| Crystal | Space group | Theory | E_hull [meV/atom] | Cohesive energy [eV per atom] | D(EF) [per eV per atom] | γ_bare [mJ/(mol K²)] | Mass density [g/cm³] |
|---|---|---|---|---|---|---|---|
| titanium carbide (Ti2C) | Pnma, No. 62 | DFT-r2SCAN | 26 | 6.39 | 0.67 | 4.77 | 4.50 |